* MAX-phase Hf2AlC: DFT-PBEsol unit-cell volume (8 atoms) 130.2 Å³
* ordered Zr0.5Ti0.5Si (Pmm2): PET-MAD-S 1.6 (machine-learned potential) unit-cell volume (16 atoms) 265.7 Å³